{"formula": "Y5LiS8", "sg": "I-4, No. 82", "xc": "r2SCAN", "unit cell volume [Å³]": 574.4, "number of atoms in the cell": 28, "volume per atom [Å³]": 20.51}
{"formula": "Cu2MnTe2", "sg": "P-3m1, No. 164", "xc": "r2SCAN", "unit cell volume [Å³]": 106.4, "number of formula units Z": 1}
{"formula": "wurtzite InN", "sg": "P63mc", "xc": "PET-OMAD-S (machine-learned potential)", "unit cell volume (4 atoms) [Å³]": 62.12}
{"formula": "BeZnTe2", "sg": "I-42d", "xc": "PET-MAD-S 1.6+D3(BJ) (machine-learned potential)", "unit cell volume (16 atoms) [Å³]": 399.1}
{"formula": "LiVSe3", "sg": "Cm, No. 8", "xc": "r2SCAN", "unit cell volume (Z = 2) [Å³]": 257.9}
{"formula": "Ni2HgSe3", "sg": "P-3m1", "xc": "PBE", "unit cell volume (Z = 2) [Å³]": 236.7}
{"formula": "ScHfN", "sg": "P3m1, No. 156", "xc": "optB88-vdW", "unit cell volume [Å³]": 47.12, "number of atoms in the cell": 3}
{"formula": "yttrium oxide (Y2O3)", "sg": "Pbca, No. 61", "xc": "r2SCAN", "unit cell volume (40 atoms) [Å³]": 572.1, "volume per atom [Å³]": 14.30}
{"formula": "InAlO3", "sg": "Cm, No. 8", "xc": "SevenNet-0+D3(BJ) (machine-learned potential)", "unit cell volume [Å³]": 225.0, "number of formula units Z": 4, "volume per atom [Å³]": 11.25}
{"formula": "Ag3(CO3)2", "sg": "P-1, No. 2", "xc": "HSE06", "unit cell volume [Å³]": 165.8, "number of atoms in the cell": 11, "volume per atom [Å³]": 15.07}
{"formula": "Mg2TiGeO6", "sg": "R3, No. 146", "xc": "LDA", "unit cell volume (hexagonal axes) [Å³]": 291.8, "number of formula units Z": 3}
{"formula": "HfZr3Au4Al4", "sg": "Imm2", "xc": "r2SCAN", "unit cell volume (24 atoms) [Å³]": 445.7}
{"formula": "cobalt(II) oxide (CoO)", "sg": "P4_2/mmc, No. 131", "xc": "PBE", "unit cell volume [Å³]": 38.97, "number of formula units Z": 2}
{"formula": "MgBeCd2Te4", "sg": "Cm", "xc": "HSE06", "unit cell volume (Z = 2) [Å³]": 501.8}
{"formula": "NdYCl3", "sg": "C2/m", "xc": "r2SCAN+rVV10", "unit cell volume [Å³]": 539.8, "number of atoms in the cell": 20}
{"formula": "FrScTe2", "sg": "P63/mmc", "xc": "MS0", "unit cell volume (8 atoms) [Å³]": 299.1}